Simulation summary

- La2RhIrB2N2 [P-4m2]: r2SCAN meta-GGA field gradient Vzz (La) -9.75 ×10²¹ V/m², field gradient's asymmetry (La) 0.09, quadrupole coupling size (La) 48.6 MHz, highest NQR line (La) 10.4 MHz, field gradient Vzz (Rh) 21.6 ×10²¹ V/m², field gradient's asymmetry (Rh) 0.00
- Mg3SnTe4 [I-42m]: r²SCAN+rVV10 electron density of states mass 0.84 m_e, effective density of conduction states at 300 K 1.9e+19 per cm³, distance to the next conduction band 0.00 eV, hole mass 0.76 m_e, hole density of states mass 3.1 m_e, effective density of valence states at 300 K 1.4e+20 per cm³
- Y4Ru2CuZn [R-3m]: r2SCAN meta-GGA colour CIELAB (L*) 75, colour CIELAB (a*) 2, colour CIELAB (b*) -1, colour CIELAB (C*) 2
- aluminum orthoniobate [I41md]: r2SCAN meta-GGA highest phonon frequency 869 cm-1, mean phonon frequency 417 cm-1, Debye temperature of the mean phonon frequency 799 K, widest phonon gap 27 cm-1, zero point energy 77.5 meV/atom, isochoric specific heat at 298 K 0.579 J/(g K)
- AuTi4N2S [P-6m2]: r2SCAN meta-GGA interband ε2 (3 eV) 10, interband ε2 (5 eV) 9.9
- C18H10N2O2S2 [Cc]: r²SCAN+rVV10 shifted to the HSE06 gap refractive index at 589 nm (at 14° from c) 1.76, refractive index at 589 nm (at 16° from a) 2.47, refractive index at 589 nm (along b) 2.99
- Cs2AgAuSe2 [P-6m2]: DFT (PBEsol) energy of formation -0.67 eV/atom
- Ga8Sn [I4/mmm]: OFR2 (remark: doubtful: it includes the strain energy of another functional's geometry) energy of formation 0.13 eV/atom
- Fe12O13 [P1], at 300 K: r²SCAN+U frequency below which heat is carried in 100 nm grains (50%) 74 cm-1, frequency below which heat is carried in 100 nm grains (90%) 185 cm-1
- ZrTi5Ni6 [Cmmm]: r2SCAN meta-GGA energy of formation -0.35 eV/atom
- HoMn2 [P63/mmc]: r2SCAN meta-GGA nearest neighbours (Mn–Mn) 2.73 Å, nearest neighbours (Ho–Mn) 3.22 Å
- P63/mmc ruthenium(0001)/I4/mmm tungsten disilicide (001) interface: r²SCAN+rVV10 work of separation 4.89 J/m², shortest distance across 2.30 Å, contact potential 0.55 eV
- ordered Ga0.5Al0.5N [Pmc21], Fe dopant on a Ga site: HSE06 hybrid DFT transition level above valence band (+1/0) 0.25 eV, transition level below conduction band (+1/0) 4.12 eV, transition level above valence band (0/-1) 3.09 eV, transition level below conduction band (0/-1) 1.29 eV
- ordered Cs0.5K0.5AgO2 [C2], -2% biaxial strain in the (001) plane: r2SCAN meta-GGA longest distance from Ag to its first shell of neighbours 2.016 Å, strain normal to the (001) plane 0.640 %
- Y6Co2Ga [Immm], (011) surface, ending in Ga over Y and, on the other side, ending in Y over Co: r2SCAN meta-GGA mean surface energy 1.17 J/m², mean tensile surface stress averaged over directions 1.0 N/m
- CaV2Ir2 [I4/mmm]: r2SCAN meta-GGA log moment slope with log volume 4.02, hydrostatic bulk modulus 147 GPa